SnPtO$_{4}$ in #10 | DFT (r2SCAN) | conventional cell volume 68.94 Å³ | number of atoms in the cell 6
GaZr$_{5}$HfSb$_{2}$ in #38 | DFT (r2SCAN) | conventional cell volume 393.6 Å³ | number of atoms in the cell 18
CuAgF$_{3}$ in #62 | SevenNet-l3i5 (machine-learned potential) | conventional cell volume (20 atoms) 255.3 Å³
ZnMoCs$_{2}$F$_{6}$ in #225 | DFT (PBE) | conventional cell volume 957.9 Å³ | number of formula units Z 4